DFT results

| formula | symmetry | method | result |
|---|---|---|---|
| Fe1 Ni1 Pt1 | Imm2 | r²SCAN | volume of the conventional unit cell 76.80 Å³; number of formula units Z 2 |
| C1 N2 Ta1 W2 | P-6m2 | GGA-PBEsol | volume of the conventional unit cell 62.01 Å³; number of atoms in the cell 6 |
| H6 Pt1 Rb2 | Fm-3m | GGA-PBEsol | volume of the conventional unit cell (Z = 4) 597.5 Å³; volume per atom 16.60 Å³ |
| ordered In0.5Ga0.5F3 | Pn-3 | r²SCAN | volume of the conventional unit cell (32 atoms) 445.1 Å³ |
| Cl1 O2 Pu1 Sr1 | P21/m | r²SCAN | volume of the conventional unit cell (10 atoms) 217.2 Å³ |
| CoP3 | Im-3 | vdW-DF2 | volume of the conventional unit cell (Z = 8) 506.9 Å³ |
| cobalt ferrite | Fd-3m | SevenNet-0 (machine-learned potential) | volume of the conventional unit cell 626.0 Å³; number of atoms in the cell 56; volume per atom 11.18 Å³ |
| SrLaAg3 | Cmcm | r²SCAN | volume of the conventional unit cell 553.6 Å³; number of atoms in the cell 20; volume per atom 27.68 Å³ |
| Lu3 N4 Nb1 | Cmmm | HSE | volume of the conventional unit cell 198.4 Å³; number of atoms in the cell 16 |
| Sn3 Zr5 | P63/mcm | DFT-LDA | volume of the conventional unit cell (16 atoms) 345.0 Å³; volume per atom 21.56 Å³ |
| Ga1 N1 O1 Zn1 | Pmc21 | r²SCAN | volume of the conventional unit cell 93.52 Å³; number of formula units Z 2 |
| Cu2 Ga1 In1 S2 Se2 | Fmm2 | r²SCAN | volume of the conventional unit cell 685.5 Å³; number of formula units Z 4 |